{"formula": "GdSc3(BO3)4", "sg": "P-1", "xc": "DFT (r2SCAN)", "effective electron mass at 24° to the [11−1] direction [m0]": 1.9, "effective electron mass at 12° to the [101] direction [m0]": 2.2, "effective electron mass at 25° to the [1−1−1] direction [m0]": 2.4}
{"formula": "Al4(P2S6)3", "sg": "C2", "case": "substitutional fluorine impurity at the sulfur site, 4c position, (x, y, z) = (0.08, 0.02, 0.76)", "xc": "r²SCAN+rVV10 with HSE06 band edges", "remark": "further charges may be stable", "(+/-) CTL above the VBM [eV]": 1.29, "(+/-) CTL below the CBM [eV]": 1.92}
{"formula": "Tl2Cr2TiSe6", "sg": "C2/m", "xc": "r²SCAN+rVV10", "effective mass of holes along c* [m0]": 0.21, "mh* (∥ a) [m0]": 1.4, "hole effective mass along b [m0]": 1.5}
{"formula": "C14H14ClN", "sg": "P-1", "xc": "r²SCAN+rVV10", "mean atomic volume [A^3/atom]": 9}
{"formula": "Al2SSe2", "sg": "Cc", "case": "+0.5% [001] uniaxial strain", "xc": "MACE-MPA-0 (machine-learned potential)", "total energy per atom referenced to zero strain [meV/atom]": 0.128, "uniaxial stress σ (positive in tension) [GPa]": 0.331}
{"formula": "SnSe2", "sg": "R-3m", "experimental value": "SnSe2 (phase not stated): band gap = 1.0 eV (single crystal, indirect)", "xc": "hybrid DFT (HSE06)", "calculated energy gap [eV]": 1.0}
{"formula": "Ru2GaAl", "sg": "Fm-3m", "xc": "r²SCAN, from the Fermi surface", "mean plasma frequency [eV]": 7.23}
{"formula": "Pb3CdSe4", "sg": "R-3m", "xc": "r²SCAN+rVV10 shifted to the HSE06 gap", "long-wavelength index of refraction": 3.84, "electronic dielectric constant": 14.8, "index of refraction at 589 nm": 5.34, "long-wavelength refractive-index anisotropy": 0.122, "double refraction for 589 nm light": 0.133, "absorption threshold for vertical transitions at α = 1 μm⁻¹ [eV]": 1.57}
{"formula": "La2SbSe", "sg": "Imma", "xc": "PET-OMat-S (machine-learned potential)", "ΔEf [eV atom⁻¹]": -1.6}
{"formula": "Tl6PoO6", "sg": "R-3", "xc": "DFT (r2SCAN)", "Vzz(Tl) [×10²¹ V/m²]": 21.8, "η of the EFG at Tl": 0.86, "Vzz(Po) [×10²¹ V/m²]": 2.03, "η of the EFG at Po": 0.00, "Vzz(O) [×10²¹ V/m²]": 10.3, "η of the EFG at O": 0.11}
{"formula": "PbYSbI2", "sg": "P3m1", "xc": "r²SCAN shifted to the HSE06 gap with spin–orbit coupling", "calculated onset–gap separation (E_onset − E_gap) [eV]": 0.47, "absorption threshold for vertical transitions at α = 10 μm⁻¹ [eV]": 2.27, "589 nm absorption coefficient due to k-conserving transitions [per μm]": 6.0, "ideal solar conversion efficiency of a 0.5 micron thick PV cell without phonon-assisted absorption [%]": 17.8}
{"formula": "Bi2Sb2STe5", "sg": "R3m", "case": "+2% [11-20] uniaxial strain", "xc": "rev-vdW-DF2", "remark": "doubtful: the gap is so narrow that the bands may be inverted", "harmonic average of the effective mass of holes over crystal directions [m0]": 0.147}